{"compound": "LuCoNi", "space_group": "Imma", "method": "DFT (r2SCAN)", "maximum local magnetic moment [μB]": 1.44, "Js [T]": 0.31, "absolute spin polarisation at the Fermi level [%]": 48, "energy of the lowest non-ferromagnetic order relative to the ferromagnetic state [meV per magnetic atom]": 6}
{"compound": "LiCrV6O8", "space_group": "C2/m", "method": "r2SCAN+U", "maximum local magnetic moment [μB]": 2.44, "Js [T]": 0.00, "energy of the lowest non-ferromagnetic order relative to the ferromagnetic state [meV per magnetic atom]": -263}
{"compound": "LiUOsO6", "space_group": "R3", "method": "DFT (r2SCAN)", "maximum local magnetic moment [μB]": 1.21, "Js [T]": 0.00, "energy of the lowest non-ferromagnetic order relative to the ferromagnetic state [meV per magnetic atom]": -67.6}
{"compound": "MgNiGeO4", "space_group": "Imma", "method": "r2SCAN+U", "maximum local magnetic moment [μB]": 1.67, "Js [T]": 0.00, "energy of the lowest non-ferromagnetic order relative to the ferromagnetic state [meV per magnetic atom]": -98}
{"compound": "CrVCl2F4", "space_group": "C2/c", "method": "r2SCAN+U", "maximum local magnetic moment [μB]": 2.41, "Js [T]": 0.00, "energy of the lowest non-ferromagnetic order relative to the ferromagnetic state [meV per magnetic atom]": -2}
{"compound": "Sr5MnBi3O", "space_group": "P4/nmm", "method": "DFT (r2SCAN)", "maximum local magnetic moment [μB]": 4.12, "Js [T]": 0.00, "absolute spin polarisation at the Fermi level [%]": 0.0, "energy of the lowest non-ferromagnetic order relative to the ferromagnetic state [meV per magnetic atom]": -10}
{"compound": "MoAlSi", "space_group": "P4/nmm", "method": "DFT (r2SCAN)", "maximum local magnetic moment [μB]": 0.31, "Js [T]": 0.13, "absolute spin polarisation at the Fermi level [%]": 10, "energy of the lowest non-ferromagnetic order relative to the ferromagnetic state [meV per magnetic atom]": 3}
{"compound": "NaCrTiO4", "space_group": "P2/m", "method": "DFT (r2SCAN)", "maximum local magnetic moment [μB]": 2.38, "Js [T]": 0.00, "energy of the lowest non-ferromagnetic order relative to the ferromagnetic state [meV per magnetic atom]": -11.5}
{"compound": "CeRh2B2C", "space_group": "I4/mmm", "method": "DFT-PBE", "maximum local magnetic moment [μB]": 0.19, "Js [T]": 0.03, "absolute spin polarisation at the Fermi level [%]": 46, "energy of the lowest non-ferromagnetic order relative to the ferromagnetic state [meV per magnetic atom]": 1}
{"compound": "Ac2NiCrO6", "space_group": "I4/m", "method": "r2SCAN+U", "maximum local magnetic moment [μB]": 1.76, "Js [T]": 0.38, "energy of the lowest non-ferromagnetic order relative to the ferromagnetic state [meV per magnetic atom]": 17}
{"compound": "Sr2ScMoO6", "space_group": "P-1", "method": "r2SCAN+U", "maximum local magnetic moment [μB]": 0.51, "Js [T]": 0.00, "energy of the lowest non-ferromagnetic order relative to the ferromagnetic state [meV per magnetic atom]": -16}
{"compound": "CsCo2F7", "space_group": "I4/mcm", "method": "r2SCAN+U", "maximum local magnetic moment [μB]": 3.09, "Js [T]": 0.00, "energy of the lowest non-ferromagnetic order relative to the ferromagnetic state [meV per magnetic atom]": -134}
{"compound": "Y13Co4Ni2", "space_group": "Immm", "method": "DFT (r2SCAN)", "maximum local magnetic moment [μB]": 1.01, "Js [T]": 0.04, "absolute spin polarisation at the Fermi level [%]": 46, "energy of the lowest non-ferromagnetic order relative to the ferromagnetic state [meV per magnetic atom]": 0.0}
{"compound": "Co7Se8", "space_group": "P-3m1", "method": "DFT (r2SCAN)", "remark": "the magnetic order is undecided", "maximum local magnetic moment [μB]": 2.03, "Js [T]": 0.08, "absolute spin polarisation at the Fermi level [%]": 11, "energy of the lowest non-ferromagnetic order relative to the ferromagnetic state [meV per magnetic atom]": -2}
{"compound": "LaCo", "space_group": "P63/mmc", "method": "DFT (r2SCAN)", "maximum local magnetic moment [μB]": 1.39, "Js [T]": 0.00, "absolute spin polarisation at the Fermi level [%]": 0.0, "energy of the lowest non-ferromagnetic order relative to the ferromagnetic state [meV per magnetic atom]": -68}
{"compound": "Fe2NiSi6", "space_group": "Cmmm", "method": "DFT (r2SCAN)", "maximum local magnetic moment [μB]": 1.05, "Js [T]": 0.00, "absolute spin polarisation at the Fermi level [%]": 0.0, "energy of the lowest non-ferromagnetic order relative to the ferromagnetic state [meV per magnetic atom]": -8}